Simulation summary

r2SCAN run on Al₃YZr₅ in P6₃/mcm, #193 finished: theoretical band gap = 0.00 eV
DD-RSH-CAM with spin-orbit coupling run on tetragonal CsN₃ finished: theoretical band gap = 7.60 eV
BEEF-vdW run on CSi₂Sn in Fmm2, #42, ε_biax = -3% in the (010) plane finished: theoretical band gap = 0.00 eV
HSE06 run on AgBaSeTe₂Y in C2/m, #12 finished: theoretical band gap = 1.37 eV
r²SCAN+rVV10 run on Ca6Te5 in C2/m finished: theoretical band gap = 0.46 eV
LDA run on N₈Sc₃Zr₅ in R3̄m, #166 finished: theoretical band gap = 0.00 eV
r2SCAN run on KLi₂RbSe₂ in P4mm, #99, ε_biax = +1.5% in the (110) plane finished: theoretical band gap = 2.89 eV
vdW-DF3-opt1 run on Zr2In in P63/mmc, (11-20) surface, 10.0 Å film finished: theoretical band gap = 0.00 eV
GW (G0W0@r²SCAN) run on KPrS₂ in R3̄m, #166 (remark: 4f levels left out) finished: theoretical band gap = 3.91 eV
GW (G0W0@r²SCAN) run on kesterite CdCu₂GeSe₄ in I4̄, #82 finished: theoretical band gap = 0.35 eV [observed: CdCu2GeSe4 (stannite, I-42m): band gap 1.29 eV (300 K, indirect)]
PBEsol run on FO₄VZr in C2/m, #12 finished: theoretical band gap = 2.61 eV
PBEsol run on YFe2Ge2 in I4/mmm finished: theoretical band gap = 0.00 eV [observed: band gap 0 eV (ThCr2Si2 type, a metal, no gap)]
HSE06 run on LiPa₂Se₆Tl₃ in C2/m, #12 finished: theoretical band gap = 1.99 eV
SCAN run on Mg4RhNi2Ag in R-3m finished: theoretical band gap = 0.00 eV
DD-RSH-CAM run on Br₂Pb in Pnma, #62, constrained to the PbCl₂ lattice finished: theoretical band gap = 4.03 eV
HSE06 run on AgS₃SnY in P2₁/m, #11 finished: theoretical band gap = 1.88 eV